compound  symmetry  theory  mean Li-site bond distance (CN = 4) [angstrom]
monoclinic SnLi2MgSSe3  Cm  r²SCAN  2.509